Simulation summary

Y2Mg3In3 (Pmmm)
functional: r2SCAN
unscreened Drude ħω_p: 4.40 eV
lowest principal unscreened plasma frequency: 4.30 eV
first (lowest) plasmon energy: 12.14 eV
quasi-static Q_LSPR (−ε_1/ε_2) at 633 nm: 0.12
α_s (opaque sample): 39 %
daylight transmittance of a 10 nm film: 20 %

monoclinic NiIrSe4 (C2/m), Mössbauer signal from 193Ir nuclei
functional: r2SCAN+rVV10
δ(Ir) relative to metallic Ir: -0.43 mm/s